DFT results

Within r2SCAN meta-GGA, Sr<sub>3</sub>Al<sub>2</sub>N<sub>4</sub> (Pnna) is found to have a specific heat capacity at 300 K of 0.473 J g⁻¹ K⁻¹.
CdZn3Se4 (P-43m) was studied in r2SCAN meta-GGA, where its specific heat capacity at 300 K equals 0.307 J g⁻¹ K⁻¹.